DFT results

crystal & space group & system & functional & remark & result \\
\hline
Sc$_{2}$In$_{4}$O$_{9}$ & P$\bar{3}$c1 & holes & HSE06+SOC & - & Seebeck coefficient at 300 K and a carrier concentration of 1e+18 cm⁻³ 631 uV/K; Seebeck coefficient at 300 K and a carrier concentration of 1e+19 cm⁻³ 434 uV/K; Seebeck coefficient at 300 K and a carrier concentration of 1e+20 cm⁻³ 246 uV/K; Seebeck coefficient at 300 K and a carrier concentration of 1e+21 cm⁻³ 113 uV/K \\
Pb$_{2}$SiO$_{4}$ & P$\bar{1}$ & holes & r2SCAN+SOC & - & Seebeck coefficient at 900 K and a carrier concentration of 1e+18 cm⁻³ 706 uV/K; Seebeck coefficient at 900 K and a carrier concentration of 1e+19 cm⁻³ 507 uV/K; Seebeck coefficient at 900 K and a carrier concentration of 1e+20 cm⁻³ 310 uV/K; Seebeck coefficient at 900 K and a carrier concentration of 1e+21 cm⁻³ 115 uV/K \\
IrB & P6$_{3}$/mmc & - & DFT (r2SCAN) & - & maximum ρλ over the transport axes 26.1 ×10⁻¹⁶ Ω m² \\
Cu4Al & P213 & - & HSE03 & - & DOS near E$_{F}$ (about ±0.4 eV) 0.219 states/eV per atom \\
Cu$_{2}$In$_{2}$Te$_{3}$S & C2 & Cr$_\text{Cu}$ & r2SCAN+rVV10 with HSE06 band edges & - & zero-phonon line for hole capture in charge state 0 0.51 eV; relaxation energy for hole capture in charge state 0 0.08 eV; PL peak position for radiative hole capture by the 0 charge state 0.43 eV; luminescence band width at 300 K for capture of a hole by the defect with charge 0 0.15 eV \\
La$_{2}$ScAlO$_{6}$ & P2$_{1}$/c & Ca$_\text{Sc}$, 1 out of 4 & r2SCAN+D3(BJ)-ATM & doubtful: the moment doesn't fit the electron count, so bands are partly filled on this k-mesh & net spin magnetic moment per cell 0.630 Bohr magnetons; largest atomic spin magnetic moment 0.053 Bohr magnetons \\
Li$_{4}$Cr$_{2}$Si$_{3}$O$_{10}$ & C2/c & - & r2SCAN+U & - & mean Bader charge on lithium atoms 0.91 e; mean Bader charge on chromium atoms 1.48 e; mean Bader charge on silicon atoms 3.31 e; mean Bader charge on oxygen atoms -1.65 e \\
CsPuSn$_{2}$Br$_{8}$ & P$\bar{1}$ & - & r2SCAN+rVV10 & - & m$_{e}$* at 2° from [1$\bar{1}$0] 11 m_e \\
V$_{8}$W & I4/mmm & - & PET-OMAD-S (machine-learned potential) & - & stiffness matrix element C44 7.15 GPa; Poisson's ratio (Hill) 0.454; longitudinal sound speed in the polycrystalline material 4.909 km s⁻¹; polycrystalline transverse sound velocity 1.430 km s⁻¹; Debye temperature from elastic constants 205.1 K \\
Rb$_{6}$HBr$_{3}$F$_{2}$ & C2/m & - & hybrid DFT (HSE06) & - & calculated energy band gap 4.84 eV \\
Ba$_{5}$Al$_{5}$Pb & P$\bar{6}$m2 & - & PBEsol+SOC & - & phonon energy at which the cumulative resistivity at 77 K reaches 50% of its total 8.5 meV \\
NbRhSi & Pnma & - & DFT (r2SCAN) & - & average phonon frequency ⟨ω⟩ 242 1/cm; Debye temp. (from avg. phonon frequency) 464 K; largest phonon band gap 116 1/cm; vibrational energy at 0 K 45.0 meV/atom; isochoric specific heat capacity (298 K) 0.294 J/g·K \\